First-principles data

* Ti5Si4 (Pnma): r2SCAN meta-GGA unit-cell volume (36 atoms) 542.9 Å³, volume per atom 15.08 Å³
* TiInSn (Cmcm): r2SCAN+SOC unit-cell volume (Z = 4) 248.2 Å³
* ZnNb<sub>2</sub>B<sub>6</sub> (P6/mmm): r2SCAN meta-GGA unit-cell volume 82.24 Å³, number of formula units Z 1
* AlInGaBAs<sub>4</sub> (Pm): HSE06 hybrid DFT unit-cell volume (8 atoms) 172.5 Å³
* Hf<sub>2</sub>V<sub>3</sub>Rh (R-3m): AM05 unit-cell volume (hexagonal axes) 282.5 Å³, number of atoms in the cell 18
* SbAs<sub>3</sub>Te<sub>6</sub> (P2<sub>1</sub>/m): r2SCAN meta-GGA unit-cell volume 654.4 Å³, number of atoms in the cell 20
* BaIr<sub>2</sub>BP (I4mm): r2SCAN meta-GGA unit-cell volume (10 atoms) 187.3 Å³
* CsNi<sub>3</sub>In<sub>5</sub> (P6/mmm): r2SCAN+rVV10 unit-cell volume (9 atoms) 229.1 Å³, volume per atom 25.46 Å³